First-principles data

At the r2SCAN+rVV10 level, Sb4Se5S (R-3m) shows a cell volume (hexagonal axes) of 800.1 Å³ and a number of atoms in the cell of 30. According to PET-OMat-S (machine-learned potential), TbPtP (F-43m) has a cell volume V (12 atoms) of 252.6 Å³. According to PET-OMat-S+D3(BJ) (machine-learned potential), BaSrTi2O6 (BST50) (Pmm2) (remark: doubtful: the cell's symmetry or starting geometry may have kept it from a lower structure) has a conventional cell volume (10 atoms) of 125.4 Å³. At the r2SCAN+rVV10 level, Zr2Sn (I4/mcm) shows a cell volume (Z = 4) of 272.3 Å³. According to PBEsol, Ta2CrCo (P4/mmm) has a unit-cell volume (4 atoms) of 56.17 Å³. According to PBEsol, In5AlP4As2 (Cm) has a unit-cell volume of 607.8 Å³, a number of formula units Z of 2 and a volume per atom of 25.33 Å³. At the PBEsol level, La2InFeO6 (R-3) (remark: not the ground state) shows a volume of the unit cell (hexagonal axes) of 388.5 Å³ and a number of formula units Z of 3. According to r2SCAN, InP (indium phosphide) has a volume of the unit cell of 205.9 Å³ and a number of atoms in the cell of 8. At the PBE level, Mn2SnO6 (P42/mnm) shows a cell volume (Z = 2) of 188.1 Å³. At the PBEsol level, CaZn2Sb2 (P-3m1) shows a unit cell volume (5 atoms) of 123.7 Å³. According to r2SCAN+D4, Ba2AgAuO4 (C2/m) has a cell volume of 284.5 Å³ and a number of atoms in the cell of 16. At the PBE level, half-Heusler lanthanum platinum bismuthide shows a cell volume V (12 atoms) of 342.7 Å³.